DFT results

crystal & symmetry & case & theory & result \\
\hline
tetragonal YVO$_{4}$ & I4$_{1}$/amd, no. 141 & under biaxial strain of +2% in the (100) plane, other dimensions fixed & HSE06 & mean distance to the nearest neighbour 1.809 Å; shortest distance from V to its first shell of neighbours 1.706 Å; longest distance from V to its first shell of neighbours 1.711 Å \\
coldwellite (Pd$_{3}$Ag$_{2}$S) & - & (001) face, thickness t = 3.6 Å & r2SCAN & mean distance to the nearest neighbour 2.424 Å; distance between the film's outermost nuclei 2.819 Å; shortest distance between two atoms 2.288 Å \\